DFT results

Compound, Symmetry, Theory, Result
arsenopyrite-type RuSbTe, P21/c, "r2SCAN, averaged at 300 K", mean hole mass 0.98 mₑ
SnGeI4, No. 11, "r2SCAN, averaged at 300 K", mean hole mass 0.65 mₑ
lanarkite-type dilead molybdate, -, "r2SCAN, averaged at 300 K", mean hole mass 2.27 mₑ
CsPbBO3, P213, "a calculation of effective masses (r2SCAN on HSE06's structure, without spin-orbit coupling)", mean hole mass 3.30 mₑ; density-of-states mass of the electrons 3.50 mₑ; electron mass in the lightest direction 1.35 mₑ; electron mass in the heaviest direction 1.35 mₑ; electrons' distance to the next band at their edge 0.00 eV; density-of-states mass of the holes 11.39 mₑ
vacancy-ordered double perovskite rubidium hexabromoplatinate, -, "r2SCAN+rVV10, averaged at 300 K", mean hole mass 1.44 mₑ
In3Cu3Se4Br4, No. 81, "r2SCAN+rVV10, averaged at 300 K", mean hole mass 1.26 mₑ
calcium magnesium oxide CaMg4O5, No. 166, "a calculation of effective masses (r2SCAN on HSE06's structure, without spin-orbit coupling)", mean hole mass 1.78 mₑ; density-of-states mass of the electrons 3.65 mₑ; electron mass in the lightest direction 0.70 mₑ; electrons' distance to the next band at their edge 3.91 eV; density-of-states mass of the holes 1.90 mₑ; hole mass in the lightest direction 0.98 mₑ
silicon mononitride, No. 61, "r2SCAN, averaged at 300 K", mean hole mass 0.50 mₑ
Ba2MnS3, Pnma, "r2SCAN+rVV10, averaged at 300 K", mean hole mass 4.91 mₑ
InSiHS, No. 11, "r2SCAN+rVV10, averaged at 300 K", mean hole mass 0.45 mₑ
Li8GeO6, No. 8, "a calculation of effective masses (r2SCAN on HSE06's structure, without spin-orbit coupling)", mean hole mass 5.96 mₑ; density-of-states mass of the electrons 0.60 mₑ; electron mass in the lightest direction 0.55 mₑ; electron mass in the heaviest direction 0.67 mₑ; electrons' distance to the next band at their edge 3.25 eV; density-of-states mass of the holes 11.06 mₑ
Ca3N2, R-3c, "r2SCAN, averaged at 300 K", mean hole mass 2.38 mₑ